DFT results

Within r²SCAN, ScHfTi [P-6m2] is found to have a volume-normalised absorption cross-section of a small spherical particle in water over 400–700 nm of 13 μm²/μm³ and a volume-normalised absorption cross-section of a small spherical particle in water over 700–1350 nm of 4.9 μm²/μm³.